Calculated properties

Calculations on double perovskite LiPr2OsO6 with r2SCAN yield an electron band mass of 3.10 m_e.
Calculations on Cs3SbBr6 in P42/m, No. 84 with r2SCAN+rVV10 yield an electron band mass of 0.79 m_e.
With r2SCAN, we obtain for BaSiP2O8 in C2/m, No. 12 (-2.4% (001) biaxial strain) an electron band mass of 0.56 m_e.
Calculations on NaTlNpBr6 in P-31c, No. 163 with r2SCAN+rVV10 yield an electron band mass of 17.00 m_e.
With GAM, we obtain for LuAlBr6 in C2 an electron band mass of 0.58 m_e.
Calculations on Pb3ZrTi2O9 in Pm, No. 6 (under uniaxial strain of +2.4% in the [001] direction) with PBEsol (remark: doubtful) yield an electron band mass of 1.62 m_e.
With r2SCAN, we obtain for Li2Mg3H8 in Cmce an electron band mass of 0.55 m_e.
With r2SCAN, we obtain for SrPdH2 in R-3m, No. 166 an electron band mass of 0.27 m_e.